Computed values

We ran HSE06 on monoclinic Li₃Mg₂Hf₂O₆N (space group C2/m) and found that its calculated least direct gap is 3.93 eV and its calculated band gap with spin-orbit coupling is 3.79 eV.